PtHfS4 (space group P1); PET-OMAD-S (machine-learned potential) (remark: doubtful: it includes the strain energy of another functional's geometry); formation energy per atom: -0.93 eV per atom
PbBaSr2S4 (space group P2/m); PET-OMAD-S (machine-learned potential); B_0: 50 GPa
ScRbAs2O7 (space group P21/c); r2SCAN; formation energy per atom: -2.14 eV per atom
half-Heusler ScNiBi (space group F-43m); r2SCAN; linear pressure coefficient of E_g: 2.2 meV/GPa; calculated ∂E_g/∂(ln V): -0.22 eV; calculated direct band gap deformation potential ∂E_g,dir/∂ln V: -2.52 eV; bulk modulus B: 99.3 GPa
NiNbP8 (space group P-31c); r2SCAN; V_zz at the Nb nucleus: 1.89 ×10²¹ V/m²; EFG asymmetry parameter η at the Nb site: 0.00; absolute value of the nuclear quadrupole coupling constant of niobium: 14.6 MHz; highest-frequency Nb NQR line: 2.43 MHz; V_zz at the Ni nucleus: 0.24 ×10²¹ V/m²; EFG asymmetry parameter η at the Ni site: 0.00
Cu11O26As6 (space group P-1); r²SCAN+U (remark: the magnetic order is undecided); net magnetic moment μ: 0.12 Bohr magnetons per atom
MgSiAsP (space group Cc), arsenic 3d core state, reference: arsenic, in space group 166; r2SCAN; BE relative to the VBM: 39.91 eV; core-level shift: -1.79 eV; initial-state component of the XPS chemical shift: -2.32 eV; BE shift due to core-hole screening: 0.53 eV
NH4NaPO3F·H2O (space group Pc); r²SCAN+rVV10; barrier height for polarisation switching, upper bound: 114 meV per atom; upper bound on the polar well depth: 114 meV per atom; upper limit of the intrinsic coercive field: 67.5 MV/cm; E_nonpolar − E_polar: 114 meV per atom
zinc-blende gallium(III) arsenide, substitutional I impurity at the As site, in the growth that favours it most; r²SCAN with HSE06 band edges; formation energy at the VBM for charge state +2: 0.66 eV; formation energy at the VBM for charge state +1: 1.99 eV; formation energy at the VBM for charge state 0: 3.33 eV; formation energy at the VBM for charge state -1: 5.66 eV; formation energy at the VBM for charge state -2: 6.86 eV
tetragonal BaTiO3(110)/ZnAl2O4(110) interface, fit 2; r²SCAN+rVV10 with HSE06 band edges; valence-band edge of BaTiO3 above that of ZnAl2O4: 0.292 eV; conduction-band edge of BaTiO3 above that of ZnAl2O4: -2.46 eV
AlTaZr (space group P63/mmc); HSE06 (remark: doubtful: it includes the strain energy of another functional's geometry); formation energy per atom: -0.34 eV per atom
AcRbSiS4 (space group P21/m); r²SCAN+rVV10 shifted to the HSE06 gap; E_onset (direct absorption, α = 1/μm): 4.25 eV; calculated E_onset − E_g: 0.31 eV; E_onset (direct absorption, α = 10/μm): 4.90 eV; direct-transition absorption coefficient α(589 nm): 0.00 per μm; ideal PCE at 0.5 μm absorber thickness (direct transitions only): 0.0 %
NaTiO5As (space group P21/c); r2SCAN; mean Bader charge on sodium atoms: 0.90 e; mean Bader charge on titanium atoms: 2.37 e; mean Bader charge on arsenic atoms: 2.86 e; mean Bader charge on oxygen atoms: -1.23 e
RhLaSi3 (space group I4mm); r2SCAN; imaginary part of the dielectric constant due to interband transitions at 3 eV: 16; imaginary part of the dielectric constant due to interband transitions at 5 eV: 10
Au2ZnSiTe4 (space group I-42m); r²SCAN+rVV10; Si–Te nearest-neighbor distance: 2.56 Å; Zn–Te nearest-neighbor distance: 2.68 Å; Au–Te nearest-neighbor distance: 2.70 Å
magnesium pyrovanadate (Mg2V2O7) (space group P-1), missing O atom, site 2i at 0.32 0.26 0.23, in the growth that favours it most; r²SCAN with HSE06 band edges (remark: further charges may be stable); formation energy at the VBM for charge state +2: -4.17 eV; formation energy at the VBM for charge state +1: -1.46 eV